Simulation summary

r2SCAN run on AlZn16Y2 (R3m) finished: volume of the unit cell (hexagonal axes, Z = 3) = 884.6 Å³
r2SCAN+rVV10 run on Cs2RbIrCl6 (Cmmm) finished: unit-cell volume (Z = 4) = 1282 Å³, volume per atom = 32.05 Å³
HSEsol run on SrCuSn (P63/mmc) finished: unit cell volume = 160.2 Å³, number of atoms in the cell = 6, volume per atom = 26.70 Å³
r2SCAN run on Ti8Li5O16 (P-42m) finished: unit cell volume (29 atoms) = 274.0 Å³
r2SCAN run on KVB2O6 (Cmc21) finished: unit cell volume (40 atoms) = 541.6 Å³, volume per atom = 13.54 Å³
PBEsol run on SnMgO3 (C2/m) finished: cell volume (Z = 4) = 236.9 Å³
PBEsol run on V2ZrScP2 (I4mm) finished: unit cell volume = 179.2 Å³, number of atoms in the cell = 12
revPBE run on L21 GaTiNi2 finished: volume of the unit cell (Z = 4) = 208.6 Å³
r2SCAN+U run on Pd2Fe5O12 (P-1) finished: cell volume = 205.8 Å³, number of atoms in the cell = 19
r2SCAN+U run on Mn2CoO4 (P41) finished: cell volume V = 301.6 Å³, number of formula units Z = 4
PBEsol run on ZrGeTe4 (Cmc21) finished: unit cell volume = 687.8 Å³, number of atoms in the cell = 24
r2SCAN+rVV10 run on PuK3Rb2Cl8 (C2/m) finished: volume of the unit cell = 937.7 Å³, number of atoms in the cell = 28
r2SCAN run on AuKCl2 (C2/m) finished: cell volume = 301.3 Å³, number of atoms in the cell = 8
SevenNet-0 (machine-learned potential) run on cubic HfPbO3 finished: cell volume V = 71.79 Å³, number of formula units Z = 1
r2SCAN run on AgRhCa6Sr2 (Fm-3m) finished: unit-cell volume = 1559 Å³, number of atoms in the cell = 40
PET-OMat-S+D3(BJ) (machine-learned potential) run on AlBN2 (Pmm2) finished: cell volume V (16 atoms) = 188.4 Å³, volume per atom = 11.78 Å³
HSEsol run on Gd3KO2NI3 (C2/m) finished: unit-cell volume (Z = 4) = 1049 Å³
r2SCAN run on SrAgO2 (C2/m) finished: unit cell volume (Z = 4) = 246.6 Å³
PBEsol run on InNiIrMg (F-43m) finished: cell volume (16 atoms) = 240.9 Å³, volume per atom = 15.06 Å³
AM05 run on HgBaSe2 (Pmc21) finished: volume of the unit cell (Z = 4) = 494.4 Å³, volume per atom = 30.90 Å³
MACE-MPA-0 (machine-learned potential) run on ordered In0.5Ga0.5Te (I222) finished: volume of the conventional unit cell = 500.6 Å³, number of atoms in the cell = 16
r2SCAN run on PtZnScMg (P4mm) finished: unit-cell volume (Z = 1) = 69.69 Å³
PBEsol run on CrPt5 (Cmmm) finished: unit cell volume = 174.9 Å³, number of atoms in the cell = 12
AM05 run on Sr3BaLiB3N6 (R-3m) finished: volume of the unit cell (hexagonal axes) = 634.7 Å³, number of formula units Z = 3
PBEsol run on InCuLa (P63/mmc) finished: unit-cell volume = 138.4 Å³, number of formula units Z = 2
SevenNet-0 (machine-learned potential) run on Li5Pt (C2/m) finished: conventional cell volume = 199.7 Å³, number of formula units Z = 2
r2SCAN run on CdHgCaF6 (P42nm) finished: unit-cell volume (18 atoms) = 286.7 Å³
r2SCAN run on Ga3InAs2P2 (Amm2) finished: unit-cell volume = 365.3 Å³, number of atoms in the cell = 16, volume per atom = 22.83 Å³
optB88-vdW run on Mo2BC (Cmcm) finished: unit cell volume = 167.8 Å³, number of atoms in the cell = 16
AM05 run on Al3CuY3Ge2 (P-62m) finished: cell volume = 172.2 Å³, number of atoms in the cell = 9
r2SCAN run on NbCaB4 (P6/mmm) finished: cell volume = 62.69 Å³, number of formula units Z = 1, volume per atom = 10.45 Å³
r2SCAN+rVV10 run on Mg5TaO3N3 (C2/m) finished: volume of the conventional unit cell = 472.3 Å³, number of formula units Z = 4